Calculated properties

Th2SnN2S2 (#166) by r2SCAN, averaged at 300 K → direction-averaged hole mass 0.60 m0
silver antimony sulfide (#15) by r2SCAN, averaged at 300 K → direction-averaged hole mass 0.35 m0
LaCuTeS (#14) by r2SCAN, averaged at 300 K → direction-averaged hole mass 0.64 m0
LiAl7Si2N10 (#4) by r2SCAN, averaged at 300 K → direction-averaged hole mass 3.05 m0
Ca2Ga2O2Se3 (#164) by r2SCAN+rVV10, averaged at 300 K → direction-averaged hole mass 1.22 m0
Rb2PbSnBr6 (#225) by r2SCAN+rVV10, averaged at 300 K → direction-averaged hole mass 0.11 m0
TlAlO2 (#155) by a calculation of effective masses (r2SCAN on HSE06's structure, without spin-orbit coupling) → direction-averaged hole mass 1.41 m0, conduction-band density of states effective mass 2.96 m0, lightest principal electron mass 0.44 m0, effective electron mass m_n* in the direction of largest mass 3.85 m0, splitting between the lowest and next conduction bands at the conduction band minimum 1.59 eV, valence-band DOS effective mass 1.60 m0
CaAgP (#194) by r2SCAN+rVV10, averaged at 300 K → direction-averaged hole mass 0.169 m0